Calculated properties

| compound | symmetry | theory | result |
|---|---|---|---|
| FeIn2Te4 | I-42m | r2SCAN+rVV10 | mean electron mass 0.41 electron masses |
| MgHg2Se3 | Imm2 | r2SCAN+rVV10 | net moment 0.0 μB per atom |